crystal; space group; system; theory; remark; result
AsS2; C2; free carriers (electrons); r2SCAN with spin–orbit coupling; -; "Seebeck coefficient at 600 K (doping 1e+18 per cm³) -650 μV/K; Seebeck coefficient at 600 K (doping 1e+19 per cm³) -454 μV/K; Seebeck coefficient at 600 K (doping 1e+20 per cm³) -268 μV/K; Seebeck coefficient at 600 K (doping 1e+21 per cm³) -122 μV/K"
NiPd2Ti3; Cmmm; -; r2SCAN meta-GGA; -; "plasma frequency 4.39 eV; rms Fermi velocity 3.39 ×10⁵ m/s; resistivity times mean free path 9.31 ×10⁻¹⁶ Ω m²; lowest plasma frequency 4.17 eV; highest plasma frequency 4.66 eV; resistivity times mean free path along best axis 8.41 ×10⁻¹⁶ Ω m²"
F6NaRb2Rh; Fm-3m; -; DFT (PBEsol); doubtful; hole mass (harmonic mean over directions) 6.823 m_e
ordered Hg0.5Zn0.5Se; Cm; +1.5% uniaxial strain along [11-20]; HSE12; -; calculated smallest direct gap 1.008 eV